[MACE-MPA-0 (machine-learned potential)] tetragonal Ca3CePd4 [#123]: unit-cell volume (8 atoms) = 178.9 Å³
[DFT (PBE)] D019 Ti3Sn [P63/mmc]: unit-cell volume = 145.6 Å³, number of formula units Z = 2
[SCAN] L12 Pd3Fe [#221]: unit-cell volume (4 atoms) = 56.75 Å³
[DFT (PBEsol)] hexagonal K3B2Ta3O12 [#189]: unit-cell volume (Z = 1) = 262.3 Å³
[PET-MAD-S 1.6+D3(BJ) (machine-learned potential)] monoclinic CaNb2O6 [#12] (remark: doubtful: the cells may differ in a second way, such as a distortion that only some of them made, so their differences needn't come from the stated change): unit-cell volume (Z = 2) = 244.2 Å³, volume per atom = 13.57 Å³
[MACE-MPA-0+D3(BJ) (machine-learned potential)] cubic In2Ge2O7 [#227]: unit-cell volume (88 atoms) = 944.9 Å³
[r²SCAN+rVV10] tetragonal BaY6ThON7 [#123]: unit-cell volume = 252.5 Å³, number of formula units Z = 1
[PET-OMat-S (machine-learned potential)] KAg2BN2 [I4/mmm]: unit-cell volume (12 atoms) = 186.0 Å³
[DFT (r2SCAN)] RuAl3 [P42/mnm]: unit-cell volume = 276.2 Å³, number of formula units Z = 4, volume per atom = 17.26 Å³
[PET-OMat-S (machine-learned potential)] hexagonal HfAl [#187]: unit-cell volume = 39.26 Å³, number of atoms in the cell = 2
[DFT (r2SCAN)] rhombohedral Cu6Ga [#148]: unit-cell volume (hexagonal axes) = 250.5 Å³, number of atoms in the cell = 21
[rVV10] trigonal Pt2SSe3 [#164]: unit-cell volume (12 atoms) = 254.8 Å³
[r²SCAN+D4] monoclinic C13H10P4O5 [#5] (remark: doubtful: the cell isn't fully relaxed): unit-cell volume = 765.2 Å³, number of formula units Z = 2
[DFT (r2SCAN)] Zn5N3 [P-31m]: unit-cell volume = 1042 Å³, number of formula units Z = 10
[MACE-MPA-0 (machine-learned potential)] triclinic Co4Rh2Ni5 [#1]: unit-cell volume (11 atoms) = 128.9 Å³
[PET-OMat-S (machine-learned potential)] rhombohedral Ga7N2P2As3 [#160]: unit-cell volume (hexagonal axes, Z = 3) = 813.9 Å³